Calculated properties

PBE run on Li₄Zn₄As₃P (P-43m) finished: conventional cell volume = 207.1 Å³, number of formula units Z = 1
SevenNet-0 (machine-learned potential) run on SnSi₂O₆ (C2) finished: conventional cell volume = 270.0 Å³, number of formula units Z = 2
LDA run on NbMoW intermetallic (P-3m1) finished: conventional cell volume = 95.26 Å³, number of formula units Z = 2
r2SCAN run on Ba6Ge5N2 (Pmmn) finished: conventional cell volume (26 atoms) = 766.0 Å³
WC run on calcium hafnate (R3c) finished: conventional cell volume (hexagonal axes) = 385.3 Å³, number of formula units Z = 6
r2SCAN+rVV10 run on PbIn₂PaBr₈ (lead indium protactinium bromide) (P2/m) finished: conventional cell volume (12 atoms) = 452.9 Å³, volume per atom = 37.74 Å³
r2SCAN+rVV10 run on NaZnP (sodium zinc phosphide) (P6₃/mmc) finished: conventional cell volume = 117.1 Å³, number of formula units Z = 2
r2SCANh run on cubic boron phosphide finished: conventional cell volume = 92.96 Å³, number of formula units Z = 4, volume per atom = 11.62 Å³
r2SCAN+rVV10 run on magnesium selenide (Pm-3n) finished: conventional cell volume (Z = 6) = 385.9 Å³, volume per atom = 32.16 Å³
MACE-MPA-0 (machine-learned potential) run on Mg₄Rh₂PtAu intermetallic (R-3m) finished: conventional cell volume (hexagonal axes, Z = 3) = 380.2 Å³, volume per atom = 15.84 Å³
PBEsol run on Pb4Mg3Se2Te5 (R3m) finished: conventional cell volume (hexagonal axes, 42 atoms) = 1563 Å³
MACE-MPA-0 (machine-learned potential) run on Zr₂GeSiO₈ (Cmmm) finished: conventional cell volume = 264.7 Å³, number of atoms in the cell = 24
PET-OMat-S (machine-learned potential) run on EuAgAl₃ intermetallic (I4mm) finished: conventional cell volume = 211.9 Å³, number of formula units Z = 2, volume per atom = 21.19 Å³
rVV10 run on HfTi2S6 (P-31m) finished: conventional cell volume (9 atoms) = 185.8 Å³
PBEsol run on SrRuFeO₆ (strontium ruthenium iron oxide) (P312) (remark: doubtful) finished: conventional cell volume (9 atoms) = 115.0 Å³
PBEsol run on Zr₂As (zirconium arsenide) (I4/mmm) finished: conventional cell volume (Z = 4) = 229.3 Å³, volume per atom = 19.11 Å³